Within DFT (r2SCAN), Ba3 In4 O9 (R32) is found to have a conventional cell volume (hexagonal axes, 48 atoms) of 740.2 Å³ and a volume per atom of 15.42 Å³.
Within r2SCAN+D3(BJ), rhombohedral WS₂ is found to have a cell volume (hexagonal axes, Z = 3) of 161.6 Å³ and a volume per atom of 17.95 Å³.
Within r2SCAN+D3(BJ), Nb3 S8 Ta1 (R3̄m) is found to have a cell volume (hexagonal axes) of 713.4 Å³ and a number of formula units Z of 3.
Within DFT (r2SCAN), C10 Ge5 Si3 Sn2 (C2) is found to have a volume of the conventional unit cell of 487.4 Å³ and a number of formula units Z of 2.
Within r2SCAN+D3(BJ), Mo2 S2 Se1 Te5 W2 (Cm) is found to have a volume of the conventional unit cell of 563.3 Å³, a number of formula units Z of 2 and a volume per atom of 23.47 Å³.
Within DFT (PBEsol), InGa3P3Sb (P3m1) is found to have a unit cell volume of 187.4 Å³, a number of formula units Z of 1 and a volume per atom of 23.43 Å³.
C₁₇H₁₅N₅O₂ (P1) was studied in r2SCAN+rVV10, where its volume of the conventional unit cell (39 atoms) equals 353.7 Å³ and its volume per atom equals 9.070 Å³.
Within SevenNet-l3i5 (machine-learned potential), Ga3 Os1 (P4₂/mnm) is found to have a unit cell volume of 293.9 Å³, a number of atoms in the cell of 16 and a volume per atom of 18.37 Å³.
CdI2-type TiTe₂ was studied in PBE+D3(BJ), where its cell volume (3 atoms) equals 75.37 Å³.
Ba3SrZn3F14 (P31m) was studied in DFT (PBEsol), where its conventional cell volume (21 atoms) equals 309.9 Å³.
Within TM, K3 S1 Sc3 Se2 Te3 (Cm) is found to have a volume of the unit cell of 671.2 Å³, a number of formula units Z of 2 and a volume per atom of 27.97 Å³.
Within DFT (r2SCAN), Ge1 Si1 Zr1 (I4₁/amd) is found to have a volume of the conventional unit cell (Z = 8) of 420.5 Å³.
Within DFT (PBEsol), Br5 Ca1 Cl1 Sb1 Tl1 (P1) is found to have a unit cell volume of 316.5 Å³, a number of formula units Z of 1 and a volume per atom of 35.16 Å³.
Within DFT (PBE), Li2TiN2 (P-3m1) is found to have a volume of the unit cell of 44.55 Å³ and a number of atoms in the cell of 5.
rock salt SnTe (Fm3̄m) was studied in BEEF-vdW, where its cell volume (Z = 4) equals 272.7 Å³ and its volume per atom equals 34.08 Å³.
Within DFT (PBE), 4H-Ge (P63/mmc) is found to have a volume of the conventional unit cell (8 atoms) of 191.7 Å³ and a volume per atom of 23.96 Å³.
Al1 Nb2 Ru4 Ti1 (R3̄m) was studied in hybrid DFT (HSE06), where its volume of the conventional unit cell (hexagonal axes, Z = 3) equals 350.6 Å³.
Ga1 La1 O3 (I4/mcm) was studied in MACE-MPA-0 (machine-learned potential), where its unit cell volume equals 241.7 Å³ and its number of atoms in the cell equals 20.
Within DFT (r2SCAN), CuAl2-type Mn₂B is found to have a unit cell volume of 109.9 Å³, a number of atoms in the cell of 12 and a volume per atom of 9.160 Å³.
Within MEAM (force field), Co3 Fe1 Mn1 Ni3 (P4̄m2) is found to have a volume of the conventional unit cell (Z = 1) of 90.27 Å³.
Pb2 Sn1 Te4 Zn1 (P2/m) was studied in SevenNet-l3i5 (machine-learned potential), where its volume of the unit cell equals 254.5 Å³ and its number of formula units Z equals 1.
Within hybrid DFT (HSE06), Cl1 Cs1 F6 (R3̄m) is found to have a cell volume (hexagonal axes, 24 atoms) of 461.4 Å³.
Within GFN1-xTB (tight binding), 3R-NbS₂ (remark: doubtful: it relaxed to a cell whose proportions differ from the given one's by over 8%) is found to have a cell volume (hexagonal axes) of 143.2 Å³ and a number of formula units Z of 3.
Mn5 O6 Sr1 (C2) was studied in r2SCAN+U, where its cell volume equals 341.8 Å³, its number of atoms in the cell equals 24 and its volume per atom equals 14.24 Å³.
Within MS-B86bl, Au2InBi2 (P63/mmc) is found to have a cell volume (Z = 2) of 259.1 Å³ and a volume per atom of 25.91 Å³.
Within DFT (PBEsol), cubic CrN (remark: not the ground state) is found to have a volume of the unit cell (8 atoms) of 66.25 Å³ and a volume per atom of 8.281 Å³.
Within DFT (LDA), In4GaAsBi4 (Imm2) is found to have a volume of the conventional unit cell of 669.3 Å³ and a number of atoms in the cell of 20.
Bi1 O8 Sc2 W1 (Cmmm) was studied in DFT (r2SCAN), where its unit cell volume equals 300.5 Å³, its number of formula units Z equals 2 and its volume per atom equals 12.52 Å³.
C₁₁H₁₅NO₄ (P2₁) was studied in r2SCAN+rVV10, where its cell volume (Z = 2) equals 532.0 Å³.
Nb1 O4 W1 (Cmmm) was studied in DFT (PBE), where its unit cell volume equals 139.4 Å³ and its number of atoms in the cell equals 12.
Sn4 Zr5 (P6₃/mcm) was studied in DFT (r2SCAN), where its volume of the unit cell (Z = 2) equals 402.3 Å³ and its volume per atom equals 22.35 Å³.
Within r2SCAN+U, Al4 Co1 O8 Zn1 (F4̄3m) is found to have a unit cell volume (Z = 4) of 530.3 Å³ and a volume per atom of 9.470 Å³.